First-principles data

At the DFT (r2SCAN) level, tetragonal Sr2VMoO6 (P4/mmm, tetragonal) shows a total spin moment of 0.51 μB/formula unit.

At the LDA (VWN) level, monoclinic Fe2CoCu (P2/m, monoclinic) (remark: another spin order may be lower) shows a total magnetic moment per formula unit of 6.48 μB.

According to DFT (r2SCAN), monoclinic Sr2Mg(BO3)2 (C2/m, monoclinic) has a net magnetisation per formula unit of 0.00 μ_B.

According to DFT (r2SCAN), orthorhombic ZrPd5 (Cmmm, orthorhombic) has a magnetic moment of 0.00 μB per formula unit.

At the r²SCAN+U+rVV10 level, monoclinic Cu10Al11SiO23F (Pm, monoclinic) shows a total spin moment per formula unit of 0.00 μB.

According to WC, tetragonal TiFe2Zn (P4/mmm, tetragonal) (remark: doubtful) has a net moment of 2.65 μB/formula unit.

According to r²SCAN+rVV10, rock-salt NbC has a net magnetic moment of 0.00 μB/formula unit.

At the DFT (r2SCAN) level, tetragonal Na3SrO (P4/nmm, tetragonal) shows a magnetic moment per formula unit of 0.00 μB.

According to DFT (r2SCAN), ScHfAl2 (Cmmm) has a total spin moment of 0.00 μB/formula unit.

According to DFT (r2SCAN), tetragonal EuMnO2 (P4/mmm, tetragonal) has a magnetic moment of 3.06 μB/formula unit.

According to DFT-PBEsol, Sr2Pd2GeP (P-6m2) has a total spin moment of 0.00 μB per formula unit.

At the DFT (r2SCAN) level, Ti3Ir2B2 (Cmmm) shows a magnetic moment per formula unit of 0.00 μB.

According to PBE0, orthorhombic CdMnTe2 (Pmm2, orthorhombic) (remark: not the ground state) has a total spin moment per formula unit of 5.0 μB.

At the DFT (LDA) level, tetragonal Mn2Au (I4/mmm, tetragonal) (remark: not the ground state) shows a magnetic moment of 6.88 μB per formula unit.

According to hybrid DFT (HSE06), tetragonal MnSn4TeSe4 (I4/m, tetragonal) (remark: another spin order may be lower) has a magnetic moment of 5.0 μB/formula unit.

According to r²SCANh, anti-bixbyite Be3P2 has a net magnetisation per formula unit of 0.00 μ_B.

At the DFT (r2SCAN) level, PdBi2 (I4/mmm) shows a net magnetisation per formula unit of 0.00 μ_B.

According to DFT (r2SCAN), triclinic La3GdW6O24 (P1, triclinic) (remark: the magnetic order is undecided) has a magnetic moment of 7.00 μB/formula unit.

According to DFT (r2SCAN), orthorhombic Ni9Zn2Ga7 (Cmmm, orthorhombic) has a total magnetic moment per formula unit of 0.00 μB.

At the HISS level, orthorhombic Rb2RhCo2S4 (Fmmm, orthorhombic) shows a magnetic moment per formula unit of 3.00 μB.

At the r²SCAN+D4 level, cubic ErCl2 (F-43m, cubic) (remark: 4f moments left out) shows a magnetic moment of 0.00 μB/formula unit.

At the r²SCAN+rVV10 level, PdSe6Cl2 (P21/c) shows a net moment of 0.00 μB/formula unit.

According to r²SCAN+rVV10, rhombohedral Ag2RuBr6 (R-3, rhombohedral) has a magnetic moment of 2.00 μB/formula unit.

At the r²SCAN+rVV10 level, kesterite Cu2ZnSiTe4 shows a total magnetization of 0.00 μB per formula unit.

According to DFT-PBEsol, cubic FeCoCuPb (F-43m, cubic) (remark: another spin order may be lower) has a magnetic moment of 4.03 μB per formula unit.

According to r²SCAN+rVV10, rhombohedral NaNbS3 (R3c, rhombohedral) has a magnetic moment per formula unit of 0.00 μB.

According to hybrid DFT (HSE06), hexagonal UAu2 (P6/mmm, hexagonal) (remark: not the ground state; doubtful: it relaxed to a cell whose proportions differ from the given one's by over 8%) has a magnetic moment per formula unit of 2.41 μB.

At the DFT (r2SCAN) level, monoclinic Li2ZrO3 (C2/c) shows a net magnetisation per formula unit of 0.00 μ_B.

At the DFT (r2SCAN) level, Y5C (C2/m) shows a magnetic moment of 0.00 μB/formula unit.

At the vdW-DF-cx level, K2CrCl2Br2 (I4/mmm) (remark: another spin order may be lower) shows a magnetic moment per formula unit of 4.00 μB.

According to DFT (r2SCAN), tetragonal Rb2Mn3O7 (P-42_1m, tetragonal) (remark: another spin order may be lower) has a magnetic moment of 9.0 μB per formula unit.

At the DFT (r2SCAN) level, hexagonal ScIrSn (P-62m, hexagonal) shows a net magnetisation per formula unit of 0.00 μ_B.